formula, space group, functional, remark, theoretical density [g/cc]
CuIn6Sb2, P-62m, r²SCAN+rVV10, elastically unstable, 7.33